PET-MAD-S 1.6+D3(BJ) (machine-learned potential) gives PbH4 [C2/c] a unit cell volume of 330.0 Å³ and a number of formula units Z of 4.

DFT-r2SCAN gives A15 Ta3Sn a unit cell volume (8 atoms) of 148.4 Å³.

r²SCAN+rVV10 predicts that AuHg [No. 164] has a unit cell volume (Z = 2) of 78.44 Å³.

r²SCAN+rVV10 predicts that Rh2Al2Bi [No. 11] has a unit cell volume (80 atoms) of 1395 Å³.

DFT-r2SCAN gives Ca2AuB [No. 160] a unit cell volume (hexagonal axes) of 305.4 Å³ and a number of formula units Z of 3.

PET-OMat-S (machine-learned potential) predicts that MnFeB2 [No. 38] has a unit cell volume of 65.49 Å³ and a number of atoms in the cell of 8.

DFT-r2SCAN predicts that MgNiRh2 [No. 119] has a unit cell volume of 107.1 Å³ and a number of formula units Z of 2.

r²SCAN+D3(BJ) gives Hf2S3 [No. 12] a unit cell volume (Z = 4) of 388.9 Å³.

r²SCAN+U predicts that BaYCoMnO5 [No. 99] has a unit cell volume (Z = 1) of 115.4 Å³ and a volume per atom of 12.82 Å³.

DFT (LDA) gives LaTaO4 [Cmc21] a unit cell volume (24 atoms) of 316.1 Å³.

PBE+D3(BJ) gives NbW3S4Se4 [No. 160] a unit cell volume (hexagonal axes) of 668.8 Å³ and a number of atoms in the cell of 36.

MACE-MPA-0 (machine-learned potential) gives SrCaTiSnO6 [No. 25] a unit cell volume of 131.0 Å³ and a number of atoms in the cell of 10.

HSEsol predicts that RbCaAgTe2 [I-4m2] has a unit cell volume (Z = 2) of 346.4 Å³.

DFT-r2SCAN gives TlHfF5 [No. 38] a unit cell volume of 212.1 Å³ and a number of atoms in the cell of 14.

DFT-r2SCAN gives CsCl-type MnZn a unit cell volume (2 atoms) of 28.26 Å³.

DFT-r2SCAN gives CaNb4Pd2 [P42/mnm] a unit cell volume of 284.5 Å³ and a number of formula units Z of 2.